We ran GFN1-xTB (tight binding) on zinc-blende AlP ((110)-plane biaxial strain: +0.8%) and found that its minimum optical phonon frequency ω_min at the Γ point (imaginary modes negative) is 357.9 cm⁻¹.
We ran DFT (r2SCAN) on CsP2O4N [No. 8] and found that its net spin moment is 0.00 μB/atom.
We ran PET-OMAD-S (machine-learned potential) on Mg2Ag2BiSb [No. 115] and found that its polycrystalline shear wave velocity is 1.443 km/s and its Debye characteristic temperature from elastic data is 169.5 K.
We ran r2SCAN+rVV10 on I2O3 [Cmcm] and found that its net spin moment is 0.00 μB/atom.
We ran DFT (r2SCAN) on the (061) surface of W5B2 [Cmmm] and found that its surface formation energy is 3.20 J m-2.
We ran DFT (r2SCAN) on a freestanding sheet of TiS2 and found that its electron affinity (EA) is 5.77 eV.
When RuAg [No. 166] is calculated with optB86b-vdW, the calculated band-gap energy is 0.00 eV.
Measurements on AgBiS2 (matildite, P-3m1) find a density of 6.9 g/cm³ (specific gravity of mineral). We ran r2SCAN+rVV10 on AgBiS2 [No. 166] and found that its crystallographic density Dx is 7.23 g/cm3, its ΔE vs. competing phases is -3 meV/atom and its cohesive energy Ec is 3.30 eV atom⁻¹.
We ran r2SCAN+rVV10 on Li3Mg5PbSb3 [No. 160] and found that its crystallographic density Dx is 4.00 g/cm3, its ΔE vs. competing phases is 9 meV/atom and its cohesive energy Ec is 2.66 eV atom⁻¹.
We ran optB86b-vdW on Sn3Br2Cl4 [Amm2] and found that its crystallographic density Dx is 4.40 g/cm3 and its ΔE vs. competing phases is 34 meV/atom.
When LiBH4 [No. 62] is calculated with hybrid DFT (HSE06), the calculated lowest direct bandgap is 8.44 eV.
Measurements on LiNbO3 (R3c) find an electronic permittivity of 4.5 (single crystal, at 1060 nm, square of refractive index at 1.06 um). When ferroelectric LiNbO3 is calculated with DFT (r2SCAN), the high-frequency dielectric constant ε∞ is 4.90, the min. optical phonon freq. is 156 cm⁻¹, the highest Γ-point phonon frequency including LO–TO splitting is 889 cm⁻¹ and the frequency of Li vibrating in phase with its periodic images is 342 cm⁻¹.
When CuCr2O7 [C2/c] is calculated with r2SCAN+U, the volume is 15.6 A^3/atom.
When L21 Pd2TiIn is calculated with DFT-PBE, the crystallographic density Dx is 9.27 g/cm3, the ΔE vs. competing phases is -27 meV/atom, the cohesive energy Ec is 4.32 eV atom⁻¹ and the density of states at the Fermi level is 0.92 per eV per atom.
We ran DFT (r2SCAN) on Li3BaHg2 [P6/mmm] and found that its net spin moment is 0.00 μB/atom.
When hcp Re [No. 194] (external pressure of 8 GPa) is calculated with DFT-PBE, the minimum optical phonon frequency ω_min at the Γ point (imaginary modes negative) is 104.4 cm⁻¹.
We ran PBE+SOC on TiGeSb [No. 129] and found that its calculated band-gap energy is 0.00 eV.
We ran r2SCAN+rVV10 on Cs3Zr4Se8 [R-3m] and found that its net spin moment is 0.00 μB/atom.
When Na2TaNbO6 [No. 225] is calculated with MACE-MPA-0+D3(BJ) (machine-learned potential), the volume is 12.6 A^3/atom.
We ran r2SCAN+U on Cs2FeF6 [No. 139] and found that its calculated band-gap energy is 0.71 eV.
When W2VN3 [No. 187] is calculated with DFT-PBEsol, the ΔEf is -0.69 eV atom⁻¹.
Experimentally, unstrained AlAs (F-43m) has a smallest direct gap of 3.0 eV (approximate). When AlAs ((001)-plane biaxial strain: -1.5%) is calculated with hybrid DFT (HSE06), the calculated minimum direct band gap is 2.986 eV.
We ran HSE06@PBE on InBPSb [R3m] and found that its calculated band-gap energy is 1.01 eV.
When cubic BaF2 [Fm-3m] (at 5 GPa) is calculated with LDA (VWN) (remark: doubtful), the hole effective mass mh* harmonically averaged over directions is 3.054 m0.